* WMoPt2 (Pmmm, #47): PBEsol lowest optical-branch frequency at the BZ center (negative for an imaginary mode) 100.4 cm-1, mean linear thermal expansivity at 300 K 7.609 ×10⁻⁶ K⁻¹, Grüneisen constant γ at 300 K 2.661, constant-pressure heat capacity at 300 K 99.72 J/(mol K), entropy at 298.15 K 146.12 J/(mol K)
* BaGaAs (P3m1, #156): r2SCAN lowest optical-branch frequency at the BZ center (negative for an imaginary mode) 102.8 cm-1, mean linear thermal expansivity at 300 K 16.25 ×10⁻⁶ K⁻¹, Grüneisen constant γ at 300 K 1.444, constant-pressure heat capacity at 300 K 74.31 J/(mol K), entropy at 298.15 K 128.01 J/(mol K)
* AlB5N6 (R3, #146): PBEsol lowest optical-branch frequency at the BZ center (negative for an imaginary mode) 352.4 cm-1, mean linear thermal expansivity at 300 K 2.143 ×10⁻⁶ K⁻¹, Grüneisen constant γ at 300 K 0.854, constant-pressure heat capacity at 300 K 120.1 J/(mol K), entropy at 298.15 K 57.12 J/(mol K)
* pyrite-type MgSe2: r2SCAN lowest optical-branch frequency at the BZ center (negative for an imaginary mode) 82.43 cm-1, mean linear thermal expansivity at 300 K 12.58 ×10⁻⁶ K⁻¹, Grüneisen constant γ at 300 K 1.218, constant-pressure heat capacity at 300 K 71.07 J/(mol K), entropy at 298.15 K 99.69 J/(mol K)
* ScCoC2 (Amm2, #38): r2SCAN lowest optical-branch frequency at the BZ center (negative for an imaginary mode) 217.5 cm-1, mean linear thermal expansivity at 300 K 7.411 ×10⁻⁶ K⁻¹, Grüneisen constant γ at 300 K 1.353, constant-pressure heat capacity at 300 K 73.36 J/(mol K), entropy at 298.15 K 68.36 J/(mol K)
* MoAs2 (C2/m, #12), started as C2/m: PBEsol lowest optical-branch frequency at the BZ center (negative for an imaginary mode) 138.5 cm-1, mean linear thermal expansivity at 300 K 7.820 ×10⁻⁶ K⁻¹, Grüneisen constant γ at 300 K 1.556, constant-pressure heat capacity at 300 K 70.86 J/(mol K), entropy at 298.15 K 87.57 J/(mol K)
* B2AsSb (R3m): r2SCAN lowest optical-branch frequency at the BZ center (negative for an imaginary mode) 116.9 cm-1, mean linear thermal expansivity at 300 K 4.834 ×10⁻⁶ K⁻¹, linear thermal expansivity normal to the c-axis at 300 K 5.124 ×10⁻⁶ K⁻¹, αc at 300 K 4.254 ×10⁻⁶ K⁻¹, Grüneisen constant γ at 300 K 0.916, constant-pressure heat capacity at 300 K 72.40 J/(mol K)
* OsO2 (Pa-3, #205): r2SCAN lowest optical-branch frequency at the BZ center (negative for an imaginary mode) 170.7 cm-1, mean linear thermal expansivity at 300 K 3.922 ×10⁻⁶ K⁻¹, Grüneisen constant γ at 300 K 1.330, constant-pressure heat capacity at 300 K 53.79 J/(mol K), entropy at 298.15 K 45.45 J/(mol K) [measured: OsO2 (P42/mnm): standard entropy 12.4 cal/(mol K) (298 K); OsO2 (rutile, P42/mnm): linear thermal expansion coefficient 0 10⁻⁶/K (along c, 298 K); OsO2 (tetragonal, P42/mnm): heat capacity 57.09 J/(mol K) (298 K)]
* PtAs2 (C2/c, #15): PET-OMAD-S (machine-learned potential) lowest optical-branch frequency at the BZ center (negative for an imaginary mode) 54.78 cm-1, mean linear thermal expansivity at 300 K 5.036 ×10⁻⁶ K⁻¹, Grüneisen constant γ at 300 K 0.606, constant-pressure heat capacity at 300 K 69.99 J/(mol K), entropy at 298.15 K 101.70 J/(mol K)
* GeSi9 (Imm2, #44): PBEsol lowest optical-branch frequency at the BZ center (negative for an imaginary mode) 96.79 cm-1, mean linear thermal expansivity at 300 K 2.152 ×10⁻⁶ K⁻¹, Grüneisen constant γ at 300 K 0.355, constant-pressure heat capacity at 300 K 202.9 J/(mol K), entropy at 298.15 K 211.5 J/(mol K)
* PdB (P-3m1, #164): PBEsol lowest optical-branch frequency at the BZ center (negative for an imaginary mode) 111.7 cm-1, mean linear thermal expansivity at 300 K 7.345 ×10⁻⁶ K⁻¹, linear thermal expansivity normal to the c-axis at 300 K 8.286 ×10⁻⁶ K⁻¹, αc at 300 K 5.463 ×10⁻⁶ K⁻¹, Grüneisen constant γ at 300 K 1.498, constant-pressure heat capacity at 300 K 38.52 J/(mol K)
* Cd2SrO3 (P-3m1, #164): PBEsol lowest optical-branch frequency at the BZ center (negative for an imaginary mode) 86.08 cm-1, mean linear thermal expansivity at 300 K 13.13 ×10⁻⁶ K⁻¹, linear thermal expansivity normal to the c-axis at 300 K 11.86 ×10⁻⁶ K⁻¹, αc at 300 K 15.66 ×10⁻⁶ K⁻¹, Grüneisen constant γ at 300 K 1.857, constant-pressure heat capacity at 300 K 136.50 J/(mol K)